Computed values

According to AM05, rhombohedral BaSrTe<sub>2</sub>O<sub>8</sub> (R-3, #148) has a conventional cell volume (hexagonal axes) of 621.5 Å³, a number of formula units Z of 3 and a volume per atom of 17.27 Å³.
At the r2SCAN meta-GGA level, monoclinic Sc<sub>6</sub>PtAs<sub>2</sub>Se<sub>3</sub> (C2/m, #12) shows a conventional cell volume of 493.4 Å³ and a number of atoms in the cell of 24.